Computed values

Formula, Symmetry, Theory, Total spin moment per formula unit [μB]
F6 Fe1 Na1, R-3, HSE06, 3.00